DFT-r2SCAN run on (1 2 0)-oriented AlBa2Ge2 surface [Ibam] finished: surface formation energy = 0.48 J m-2
r2SCAN+rVV10 and r2SCAN run on SrBr2·6H2O [P321] (remark: signs depend on the cell's orientation) finished: piezoelectric tensor component e11 = 0.01 C/m2, piezoelectric tensor component e14 = -0.03 C/m2
DFT-r2SCAN run on Cs4H4SeO16S3 [P1] finished: Cs 5p PDOS per atom integrated over occupied states = 6.0, Cs 5p-band center vs. VBM (occupied states) = -5.53 eV, H 1s PDOS per atom integrated over occupied states = 0.4, H 1s-band center vs. VBM (occupied states) = -7.98 eV, Se 4p PDOS per atom integrated over occupied states = 1.5, Se 4p-band center vs. VBM (occupied states) = -5.35 eV
DFT-r2SCAN run on Si0.39Sc0.29Al0.26Y0.06O1.695 glass (remark: a learned potential made the glass) finished: formation energy = -3.239 eV/atom
DFT-HSE06 run on ScInP2O8 [I-4m2] finished: optical permittivity ε_opt = 3.25, index of refraction = 1.80, birefringence Δn = 0.096, sub-gap reflectivity R = 0.082, electronic polarisability = 13.2 Å³ per formula unit
DFT-r2SCAN run on Mo5Nb5Si6 [Cm] finished: mean net atomic charge of Nb from Bader analysis = 0.80 e, mean net atomic charge of Mo from Bader analysis = 0.24 e, mean net atomic charge of Si from Bader analysis = -0.86 e
DFT-r2SCAN run on AlZn3Pt4 [I4/mmm] finished: spin polarization of the current (negative for minority spin) = 0.00 %, min. plasma freq. over all directions = 5.87 eV, largest principal plasma frequency = 8.30 eV, resistivity × mean free path (ρλ) = 13.1 10⁻¹⁶ Ω m², resistivity times electron mean free path along the axis where the product is smallest = 8.7 10⁻¹⁶ Ω m², resistivity × electron MFP, worst axis = 17.6 10⁻¹⁶ Ω m²
DFT-r2SCAN run on AlW2V [P4_2/mmc] finished: free-carrier plasma frequency = 2.40 eV, rms Fermi velocity ⟨v_F²⟩^(1/2) = 2.87 ×10⁵ m/s, ρ0λ product = 27.1 ×10⁻¹⁶ Ω m², min. plasma freq. = 2.10 eV, maximum plasma frequency = 2.90 eV, ρ0λ along the best axis = 19.4 ×10⁻¹⁶ Ω m²
r2SCAN shifted to the HSE06 gap run on CuSr2LiP2 [P-6m2] finished: static refractive index n(0) = 2.91, optical permittivity ε_opt = 8.46, refractive index n (λ = 589 nm) = 3.57, long-wavelength birefringence = 0.117, Δn(589 nm) = 0.358, direct absorption onset at α = 1 μm⁻¹ = 1.88 eV
DFT-HSE06 run on bixbyite indium sesquioxide, hafnium–silicon complex (Hf_In–Si_In) finished: binding energy Eb (Fermi level at the host's own trapped hole's level, isolated defects minus complex) = -0.07 eV, binding energy Eb (EF at midgap, isolated defects minus complex) = -0.07 eV, binding energy Eb (EF at the CBM, isolated defects minus complex) = -0.07 eV, binding energy Eb (neutral pair from neutral constituents, isolated defects minus complex) = -0.07 eV
r2SCAN+rVV10 run on KBiPdCl6 [P312] finished: effective mass of electrons = 9.90 m₀
DFT-r2SCAN run on PtNi14Co [Amm2] finished: electronic density of states at the Fermi level N(EF) = 1.11 per eV per atom
MEAM (force field) run on Ni3Co [P-6m2], +0.5% (0001) biaxial strain finished: V/N = 11.0 Å³/atom
r2SCAN+rVV10 run on Er6CsCI12 [R-3] finished: mean phonon frequency = 97 1/cm, θD (from mean phonon frequency) = 185 K, largest frequency gap in the phonon band structure = 97 1/cm, ZPE = 18.0 meV atom⁻¹, specific heat cv at 298 K = 0.182 J g⁻¹ K⁻¹
DFT-HSE06 run on In2Si2O5 [Pbcn] finished: ΔEf = -2.20 eV/atom
rVV10 run on TaNb2S6 [Cm] finished: V/N = 20.0 Å³/atom
SCAN run on Be3P2 [P-421m] finished: theoretical density = 2.33 g cm⁻³; vs expt.: Be3P2 (cubic, anti-Mn2O3 type, Ia-3): density = 2.25 g/cm³ (298 K)
DFT-r2SCAN run on ScRuRhGe [F-43m] finished: Re εr at 633 nm wavelength = 10, dielectric loss factor ε″ at 633 nm wavelength = 25
DFT-PBEsol run on GaTiSc2C [P4/mmm] finished: V/N = 16.1 Å³/atom
DFT-r2SCAN run on Sr3Zn2Sn4 [C2/m] finished: mean net atomic charge of Sr from Bader analysis = 1.39 e, mean net atomic charge of Zn from Bader analysis = -0.25 e, mean net atomic charge of Sn from Bader analysis = -0.92 e
DFT-r2SCAN run on ZrRhPdZn [F-43m] finished: σ_abs/V for a small spherical nanoparticle in water at λ = 400–700 nm = 14 μm²/μm³, σ_abs/V for a small spherical nanoparticle in water at λ = 700–1350 nm = 7.9 μm²/μm³
DFT-r2SCAN run on In5Sn4Bi2 [C2/m] finished: σ_abs/V for a small spherical nanoparticle in water at λ = 400–700 nm = 5.4 μm²/μm³, σ_abs/V for a small spherical nanoparticle in water at λ = 700–1350 nm = 1.2 μm²/μm³
DFT-r2SCAN run on InAl2Cu4BS8 [C2], -1% (001) biaxial strain finished: V/N = 17.7 Å³/atom
r2SCAN+U run on WAmMnKO6 [P2_1] finished: distance to the convex hull = 1 meV atom⁻¹, theoretical density = 7.97 g cm⁻³